DFT results

compound	symmetry	case	theory	lattice thermal conductivity within one 100 nm grain (a) [W/(m K)]	lattice thermal conductivity within one 100 nm grain (b) [W/(m K)]	lattice thermal conductivity within one 100 nm grain (c) [W/(m K)]
ordered Cd<sub>0.5</sub>Zn<sub>0.5</sub>S	Cm, #8	temp. 300 K	r2SCAN meta-GGA	3.5	5.2	4.0
MoSeCl3	C2/c	at 300 K	r²SCAN+U+rVV10	1.1	0.58	1.4
CuAuGa<sub>2</sub>O<sub>4</sub>	P-6m2, #187	temp. 300 K	r2SCAN meta-GGA	12	12	8.3
Li<sub>3</sub>AuO<sub>3</sub>	P4<sub>2</sub>/mnm, #136	temp. 300 K	r2SCAN meta-GGA	3.3	3.3	3.4
Sr3BiN	P63/mmc	at 300 K	r²SCAN+rVV10	1.3	1.3	5.5
ZnAlCrS<sub>4</sub>	Imma, #74	temp. 300 K	r2SCAN meta-GGA	6.7	7.1	6.3
Ca3Mn2O7	Cmc21	at 300 K	r²SCAN+U	2.8	3.5	3.7
CaMgSn	P4/nmm	at 300 K	r2SCAN meta-GGA	3.4	3.4	2.4
NiScF6	R-3	at 600 K	r²SCAN+U	2.6	2.6	3.3
Sr<sub>3</sub>PbNiO<sub>6</sub>	R-3c, #167	temp. 600 K	r²SCAN+U	1.7	1.7	2.5
Ge<sub>2</sub>V<sub>2</sub>O<sub>7</sub>	C2/c, #15	temp. 300 K	r²SCAN+U	3.4	3.7	3.8
Zn4TeSe2S	I-42m	at 300 K	r2SCAN meta-GGA	5.3	5.3	4.9
Zn<sub>2</sub>P<sub>2</sub>S<sub>7</sub>	C2, #5	temp. 600 K	r2SCAN meta-GGA	1.8	1.2	1.5
Ca<sub>2</sub>GaAlO<sub>5</sub>	Ima2, #46	temp. 300 K	r2SCAN meta-GGA	3.8	3.7	4.0
β-Zr<sub>2</sub>O(PO<sub>4</sub>)<sub>2</sub>	-	temp. 600 K	r2SCAN meta-GGA	2.6	2.4	2.5
La2CoPtO6	P21/c	at 600 K	r²SCAN+U	2.1	1.9	2.1
CaMn(BO<sub>3</sub>)<sub>2</sub>	R-3, #148	temp. 300 K	r²SCAN+U	11	11	4.9
Na<sub>2</sub>Zn<sub>2</sub>Si<sub>2</sub>O<sub>7</sub>	Ama2, #40	temp. 600 K	r2SCAN meta-GGA	1.5	1.2	1.4
MgSnO<sub>3</sub>	R3c, #161	temp. 600 K	r2SCAN meta-GGA	5.0	5.0	5.7
K4GeO4	P-1	at 300 K	r2SCAN meta-GGA	1.1	0.96	1.1
Pr<sub>2</sub>O<sub>2</sub>S	P-3m1, #164	temp. 300 K	r2SCAN meta-GGA	9.0	9.0	4.7
AgScSnSe4	Imma	at 300 K	r²SCAN+rVV10	1.4	1.2	1.0
SrPdF4	I4/mcm	at 600 K	r2SCAN meta-GGA	1.9	1.9	2.5
Ge<sub>2</sub>S<sub>5</sub>	P-1, #2	temp. 300 K	r²SCAN+rVV10	1.0	0.57	0.63